Computed values

Q: What does r2SCAN+rVV10 give for UAg₂K₂Te₄ (C2/m, #12)?
A: The formation energy relative to the convex hull is 0.0 meV/atom, the cohesive energy (E<sub>coh</sub>) is 3.59 eV/atom, the density of states at the Fermi level is 0.26 per eV per atom, the γ<sub>bare</sub> is 5.58 mJ/(mol K²), the ρ<sub>calc</sub> is 6.10 g/cc and the E<sub>form</sub> (SOC) is -0.897 eV/atom.

Q: What does DFT (r2SCAN) give for Ta<sub>6</sub>Nb<sub>5</sub>Al (Immm, no. 71)?
A: The formation energy relative to the convex hull is 61 meV/atom, the cohesive energy (E<sub>coh</sub>) is 6.99 eV/atom, the density of states at the Fermi level is 1.12 per eV per atom, the γ<sub>bare</sub> is 31.7 mJ/(mol K²), the ρ<sub>calc</sub> is 12.24 g/cc and the E<sub>form</sub> (SOC) is -0.036 eV/atom.

Q: What does DFT (r2SCAN) give for LaPd<sub>2</sub>PtGe (I4mm, no. 107)?
A: The formation energy relative to the convex hull is 0.0 meV/atom, the cohesive energy (E<sub>coh</sub>) is 5.26 eV/atom, the density of states at the Fermi level is 0.50 per eV per atom, the γ<sub>bare</sub> is 5.85 mJ/(mol K²), the ρ<sub>calc</sub> is 10.66 g/cc and the E<sub>form</sub> (SOC) is -0.905 eV/atom.

Q: What does DFT (r2SCAN) give for Y<sub>3</sub>Rh<sub>2</sub>IrSn<sub>3</sub> (P-62m, no. 189)?
A: The formation energy relative to the convex hull is 14 meV/atom, the cohesive energy (E<sub>coh</sub>) is 5.39 eV/atom, the density of states at the Fermi level is 0.95 per eV per atom, the γ<sub>bare</sub> is 20.16 mJ/(mol K²), the ρ<sub>calc</sub> is 8.93 g/cc and the E<sub>form</sub> (SOC) is -0.924 eV/atom.

Task: estimate the DFT (r2SCAN) result for MgRhCuSn (F-43m, no. 216).
Answer: formation energy relative to the convex hull 89 meV/atom, cohesive energy (E<sub>coh</sub>) 3.90 eV/atom, density of states at the Fermi level 0.39 per eV per atom, γ<sub>bare</sub> 3.64 mJ/(mol K²), ρ<sub>calc</sub> 8.19 g/cc and E<sub>form</sub> (SOC) -0.318 eV/atom

Q: What does DFT (r2SCAN) give for NiPt<sub>6</sub>Au (P4/mmm, no. 123)?
A: The formation energy relative to the convex hull is 35 meV/atom, the cohesive energy (E<sub>coh</sub>) is 5.29 eV/atom, the density of states at the Fermi level is 0.94 per eV per atom, the γ<sub>bare</sub> is 17.68 mJ/(mol K²), the ρ<sub>calc</sub> is 19.67 g/cc and the E<sub>form</sub> (SOC) is -0.014 eV/atom.

Task: estimate the r2SCAN+rVV10 result for CaC<sub>12</sub> (P6/mmm, no. 191).
Answer: formation energy relative to the convex hull 28 meV/atom, cohesive energy (E<sub>coh</sub>) 7.32 eV/atom, density of states at the Fermi level 0.19 per eV per atom, γ<sub>bare</sub> 5.7 mJ/(mol K²) and ρ<sub>calc</sub> 2.48 g/cc

Task: estimate the DFT (r2SCAN) result for Sr<sub>2</sub>Ag<sub>7</sub>Al<sub>3</sub> (P2/m, no. 10).
Answer: formation energy relative to the convex hull 13 meV/atom, cohesive energy (E<sub>coh</sub>) 3.12 eV/atom, density of states at the Fermi level 0.42 per eV per atom, γ<sub>bare</sub> 11.8 mJ/(mol K²) and ρ<sub>calc</sub> 6.71 g/cc